Computed values

At the DFT-r2SCAN level, MoNiPdPt in P4mm shows a computed E_g^SOC of 0.00 eV.
According to r2SCAN+rVV10, TaWTe4 in Cm has a computed E_g^SOC of 0.00 eV.
At the DFT-r2SCAN level, GeTa3S6 in P63/mcm shows a computed E_g^SOC of 0.00 eV.
According to DFT-r2SCAN, YPdAuZn in R3m has a computed E_g^SOC of 0.00 eV.